When Fe<sub>2</sub>V(PO<sub>4</sub>)<sub>3</sub> (#15) is calculated with r2SCAN+U, the average on-site force constant of Fe is 288 N/m, the average on-site force constant of V is 247 N/m, the average on-site force constant of P is 973 N/m and the average on-site force constant of O is 350 N/m. When CaSn2Te3 (Immm) is calculated with r2SCAN+rVV10, the average on-site force constant of Ca is 60 N/m, the average on-site force constant of Sn is 41 N/m and the average on-site force constant of Te is 59 N/m. When CsCl-type NiBe is calculated with DFT-r2SCAN, the average on-site force constant of Ni is 193 N/m and the average on-site force constant of Be is 129 N/m. We ran r2SCAN+rVV10 on Ba<sub>3</sub>MnUS<sub>6</sub> (#167) and found that its average on-site force constant of Ba is 73 N/m, its average on-site force constant of Mn is 71 N/m, its average on-site force constant of U is 190 N/m and its average on-site force constant of S is 89 N/m. We ran DFT-r2SCAN on Li2Cu2TeO6 (C2/m) and found that its average on-site force constant of Li is 43 N/m, its average on-site force constant of Cu is 222 N/m, its average on-site force constant of Te is 701 N/m and its average on-site force constant of O is 215 N/m. We ran DFT-r2SCAN on Ca8N4S (F-43m) and found that its average on-site force constant of Ca is 110 N/m, its average on-site force constant of N is 106 N/m and its average on-site force constant of S is 103 N/m. We ran r2SCAN+U on MgMnInO4 (P4122) and found that its average on-site force constant of Mg is 178 N/m, its average on-site force constant of Mn is 318 N/m, its average on-site force constant of In is 284 N/m and its average on-site force constant of O is 205 N/m. We ran DFT-r2SCAN on Rb<sub>3</sub>Li<sub>2</sub>GaMo<sub>4</sub>O<sub>16</sub> (#122) and found that its average on-site force constant of Rb is 29 N/m, its average on-site force constant of Li is 75 N/m, its average on-site force constant of Ga is 376 N/m, its average on-site force constant of Mo is 984 N/m and its average on-site force constant of O is 268 N/m. We ran DFT-r2SCAN on Tb<sub>3</sub>NS<sub>3</sub> (#62) and found that its average on-site force constant of Tb is 160 N/m, its average on-site force constant of N is 201 N/m and its average on-site force constant of S is 106 N/m. We ran r2SCAN+rVV10 on BaIn<sub>2</sub>Te<sub>2</sub>S<sub>2</sub> (#66) and found that its average on-site force constant of Ba is 55 N/m, its average on-site force constant of In is 137 N/m, its average on-site force constant of Te is 97 N/m and its average on-site force constant of S is 97 N/m. We ran r2SCAN+rVV10 on K<sub>2</sub>LaBiTe<sub>4</sub> (#10) and found that its average on-site force constant of K is 29 N/m, its average on-site force constant of La is 94 N/m, its average on-site force constant of Bi is 63 N/m and its average on-site force constant of Te is 64 N/m. When Li<sub>6</sub>Zr<sub>2</sub>O<sub>7</sub> (#15) is calculated with DFT-r2SCAN, the average on-site force constant of Li is 65 N/m, the average on-site force constant of Zr is 397 N/m and the average on-site force constant of O is 180 N/m.